First-principles data

[r²SCAN] Ca3Ga2N4 (C2/c), neutral Ca vacancy, site 4e at 0 0.1 0.25, Ca-rich: E_f (unrelaxed) = 6.50 eV, change in net magnetic moment = 0.0 Bohr magnetons
[r²SCAN] CsNa4Cu3F12 (Im-3): EFG asymmetry parameter η at the Cu site = 0.02, magnitude of e²qQ/h at the Cu site = 81.3 MHz, highest Cu NQR frequency = 40.6 MHz, EFG tensor eigenvalue V_zz for F = 12.7 ×10²¹ V/m², EFG asymmetry parameter η at the F site = 0.22
[r²SCAN] Ti3VGa2 (P-3m1): R(450 nm) = 54 %, R(550 nm) = 54 %, R(633 nm) = 54 %, R(650 nm) = 54 %
[r2SCAN+rVV10 with HSE06 band edges] MgO2H2(0001) grown on SnS2(0001): valence band step from SnS2 to MgO2H2 = 1.15 eV, conduction band step from SnS2 to MgO2H2 = 5.41 eV
[r²SCAN] NaBaIrH6 (F-43m): Bader volume averaged over Na sites = 10.4 Å³, Bader volume averaged over Ba sites = 25.9 Å³, Bader volume averaged over Ir sites = 20.4 Å³, Bader volume averaged over H sites = 10.2 Å³
[GGA-PBEsol] Zn2GeSiN4 (Pm): Debye temperature Θ_D from the average sound velocity = 609.5 K
[r2SCAN+rVV10 with HSE06 band edges] Ba3P2Se8 (P21/c), As on Se's site, site 4e at 0.12 0.55 0.15, in the growth that favours it most: formation energy ΔE_f with the Fermi level at the center of the bandgap = 2.35 eV
[r²SCAN] Ba4CaZr5O15 (P4/mmm): G-modulus = 92.0 GPa, Young modulus = 232 GPa, Poisson's ratio = 0.26, density = 5.82 g/cm^3, bulk modulus B = 164 GPa, universal anisotropic index = 0.25
[r2SCAN+rVV10] ordered Cs0.6Li0.4Br (Imm2): EFG tensor eigenvalue V_zz for Li = 0.047 ×10²¹ V/m², EFG asymmetry parameter η at the Li site = 0.59, magnitude of e²qQ/h at the Li site = 0.046 MHz, highest Li NQR frequency = 0.024 MHz
[r²SCAN] Li3LaAs2 (P-3m1): G-modulus = 42.3 GPa, Young modulus = 100 GPa, Poisson's ratio = 0.19, density = 4.45 g/cm^3, bulk modulus B = 53.8 GPa, universal anisotropic index = 0.93
[r2SCAN+DMFT at 600 K with a fixed double counting] Ti6In2O (C2/m): magnetic-ion contribution to the states at the poorer edge of the DMFT gap (0 if there is no gap or a wide band sets it) = 0.00 %
[r²SCAN] PdRuO4 (P2_1/c): mean atomic spin moment of ruthenium including its induced spin density = 1.51 Bohr magnetons
[r2SCAN+rVV10] glassy Al2O3-Nb2O5-La2O3 (24 mol% Nb2O5 and 6 mol% La2O3, balance Al2O3) (remark: a learned potential made the glass; this method failed its lab check; its conductivities tend to be low): k_AF (T = 600 K) = 1.28 W/m-K
[r2SCAN+SOC] SrTi2O5 (Cmcm), conduction-band electrons: maximum S²σ/τ at 300 K = 11 ×10¹⁰ W/(m K² s), maximum S²σ/τ at 600 K = 19 ×10¹⁰ W/(m K² s), maximum S²σ/τ at 900 K = 25 ×10¹⁰ W/(m K² s)
[r²SCAN] Ca3Pd9AuB2 (P-3m1): heat of formation = -0.55 eV atom⁻¹
[r2SCAN+rVV10] AlSe (P63mc): elastic stiffness C11 = 100 GPa, elastic stiffness C12 = 27.6 GPa, elastic stiffness C13 = 9.3 GPa, elastic stiffness C33 = 32.8 GPa, elastic stiffness C44 = 8.0 GPa